Simulation summary

DFT-HSE06 run on PtNi2Co2 [No. 12] finished: calculated band gap = 0.00 eV
r²SCAN+rVV10 run on Cu2PbCs2Br6 [No. 12] finished: hole mass (at 3° from [10−1]) = 2.4 m_e, hole mass (along b) = 3.5 m_e, hole mass (at 24° from the normal to the ab plane) = 7.1 m_e